Compound & Symmetry & Case & observed & Functional & Result \\
\hline
Ta$_2$Sr$_3$O$_8$ & #166 & uniaxially strained by +1% along [1$\bar{1}$00] & - & r²SCAN & strain-induced change in total energy 0.296 meV per atom; stress along the uniaxial loading direction (positive for tension) 0.767 GPa \\
VTi$_4$Ge$_3$ & #140 & - & - & r²SCAN & magnetization M 0.00 μB per atom \\
CsTa3O12Se2 & P-3m1, #164 & fluorine substitutional on oxygen, site 6i at 0.17 0.83 0.39 & - & HSE & E(+1/0) - E$_{VBM}$ 4.13 eV; E$_{CBM}$ - E(+1/0) 0.01 eV \\
ZnS & #156 & - & ZnS (sphalerite, F-43m): zone-centre LO phonon 355 cm⁻¹, Debye temperature 310 K & r²SCAN & maximum phonon frequency 343 cm^-1; maximum longitudinal phonon frequency at the Gamma point 343 cm^-1; phonon band centre 213 cm^-1; Debye temp. (from avg. phonon frequency) 409 K; largest gap in the phonon spectrum 62 cm^-1; zero-point vibrational energy (ZPVE) 39.7 meV per atom \\